First-principles data

Within r²SCAN+rVV10, a vertical WSeTe/PtSTe heterostructure of monolayers is found to have an interfacial binding energy (E<sub>b</sub>) of 15.86 meV/Å², an interlayer distance of 3.961 Å and an interface dipole Δ of -0.094 eV. Within r²SCAN+rVV10, a vertical ZrSe<sub>3</sub>/In2Se3-tet heterostructure of monolayers is found to have an interfacial binding energy (E<sub>b</sub>) of 14.0 meV/Å², an interlayer distance of 3.52 Å and an interface dipole Δ of -0.00410 eV. a vertical TiNBr/PbFI heterostructure of monolayers was studied in r²SCAN+rVV10, where its interfacial binding energy (E<sub>b</sub>) equals 9.91 meV/Å², its interlayer distance equals 3.63 Å and its interface dipole Δ equals 0.0590 eV. a vertical Mo<sub>0.75</sub>W<sub>0.25</sub>Se<sub>2</sub>/PbI<sub>2</sub> heterostructure of monolayers was studied in r²SCAN+rVV10, where its interfacial binding energy (E<sub>b</sub>) equals 11.9 meV/Å², its interlayer distance equals 3.63 Å and its interface dipole Δ equals 0.0556 eV.